Simulation summary

Calculations on conduction electrons in barium lanthanum copper oxide BaLaCuO₃ in Cmcm, orthorhombic with HSE06 + SOC yield a highest power factor over relaxation time (300 K) of 9.4 ×10¹⁰ W/(m K² s), a highest power factor over relaxation time (600 K) of 18 ×10¹⁰ W/(m K² s) and a highest power factor over relaxation time (900 K) of 26 ×10¹⁰ W/(m K² s).
Calculations on intermetallic Sc₈Ni₂Au in C2/m, monoclinic with DFT (r2SCAN) yield an electrons per atom (filled shells, Sc 3d) of 1.9, a band centre from the Fermi level (filled shells, Sc 3d) of -1.30 eV, an electrons per atom (filled shells, Ni 3d) of 8.9, a band centre from the Fermi level (filled shells, Ni 3d) of -2.34 eV, an electrons per atom (filled shells, Au 5d) of 9.6 and a band centre from the Fermi level (filled shells, Au 5d) of -5.04 eV.
Calculations on S incorporated on the N sublattice (SN) in magnesium niobium nitride Mg₂NbN₃ in C2/c, monoclinic (Wyckoff site 4e at 0, 0.1, 0.25, growth conditions giving the lowest defect formation energy) with r2SCAN with HSE06 band edges (remark: further charges may be stable) yield a formation energy with Fermi level at valence band top (charge 0) of 2.95 eV.
With AM05, we obtain for Sr2LuSbO6 in C2/m (remark: doubtful) a hole mass (harmonic mean over directions) of 1.443 m_e.
With DFT (r2SCAN), we obtain for LaGe₃N₅ in P2₁/c, monoclinic a density of 5.83 g/cm³ and a cohesive energy of 4.96 eV/atom.
With DFT (PBEsol), we obtain for a neutral Sn vacancy defect (VSn) in intermetallic HfZrSn in Pnma, orthorhombic (vs. pure elements, 24 atoms/cell) a formation energy of 3.85 eV.
Calculations on La on Ba's site in Ba2TiO4 in P21/c (site 4e at 0.03 -0.0 0.3) with r2SCAN with HSE06 band edges yield a zero phonon line (hole capture at charge 0) of 4.57 eV, a relaxation energy (hole capture at charge 0) of 1.34 eV, a mean phonon energy (hole capture at charge 0) of 62 meV, a lower bound on the Huang Rhys factor (hole capture at charge 0) of 21.7, a classical barrier to nonradiative capture (hole capture at charge 0) of 1.95 eV and an emission peak if radiative (hole capture at charge 0) of 3.23 eV.
With DFT (r2SCAN), we obtain for a (0001) slab of intermetallic YZnAl in P6₃/mmc, hexagonal (top layer ZnAl, then Y and, on the other side, top layer Y, then ZnAl) a mean surface energy of 1.34 J/m² and a mean tensile surface stress averaged over directions of 0.4 N/m.
With r2SCAN+rVV10, we obtain for amorphous Si25Sb7Te68 (remark: a learned potential made the glass; its conductivities tend to be high) a Cahill-Pohl minimum thermal conductivity at 300 K of 0.23 W/(m K), a Cahill-Pohl minimum thermal conductivity at high temperature of 0.23 W/(m K), a longitudinal speed of sound of 2.16 km/s and a transverse speed of sound of 1.18 km/s.
Calculations on the barium yttrium oxide Ba₂Y₂O₅ in C2/m, monoclinic (-4.5% strain along the [100] axis, no transverse cell relaxation) with DFT (PBEsol) yield a lowest optical phonon at the zone centre (negative if imaginary) of 94.33 cm⁻¹, a mean electronic relative permittivity of 4.370 and a long-wavelength refractive index (mean over directions) of 2.090.
Calculations on PuHBrCl in R3m with r2SCAN+rVV10 yield a hole mass (in the ab plane) of 23 m_e.
With r2SCAN+rVV10, we obtain for ZnSe(110) [F4̄3m] on an AlGaAs₂(100) [P4̄m2] [zincblende (110)] substrate a work of separation of 1.55 J/m², a shortest distance across of 2.40 Å and an interface dipole of -0.105 eV.